Calculated properties

With r²SCAN, we obtain for Sr$_{2}$Cu$_{3}$O$_{5}$ in Cmmm (remark: without LO-TO splitting) a highest optical phonon frequency at Γ of 584 cm-1. Calculations on Y$_{4}$RuIn$_{3}$ in Im-3m with r²SCAN yield an E$_{f}$ of -0.50 eV per atom. Calculations on an aluminum vacancy (V$_{Al}$) in Mg$_{2}$Al$_{2}$Se$_{5}$ in P-3m1 (under the most favorable growth conditions for the defect) with r2SCAN+rVV10 with HSE06 band edges yield a formation energy at the VBM for charge state +1 of 1.02 eV, a formation energy at the VBM for charge state 0 of 1.76 eV, a formation energy at the VBM for charge state -1 of 2.29 eV, a formation energy at the VBM for charge state -2 of 3.20 eV and a formation energy at the VBM for charge state -3 of 4.28 eV. With r²SCAN, we obtain for Sr$_{2}$Ni$_{3}$PtSb$_{4}$ in P-4m2 an ε$_{1}$ at 633 nm of -2.6 and an Im(ε) at 633 nm of 9.3. Calculations on alpha-titanium in P6$_{3}$/mmc (under uniaxial strain of +2% in the [0001] direction) with GGA-PBEsol yield a strain averaged over the two transverse directions of -0.604 %. Calculations on SrAu$_{4}$Zn$_{6}$ in P-6m2 with r²SCAN yield a ratio of absorption cross-section to particle volume for a small sphere suspended in water at wavelengths of 400 to 700 nm of 16 μm²/μm³ and a ratio of absorption cross-section to particle volume for a small sphere suspended in water at wavelengths of 700 to 1350 nm of 2.3 μm²/μm³. Calculations on Y2Se in R-3m with r2SCAN, from the Fermi surface yield a directionally averaged Drude plasma energy of 2.16 eV. Calculations on Ga2TeSeS in Cc, no. 9 with HSE06 yield a theoretical band-gap energy of 2.38 eV.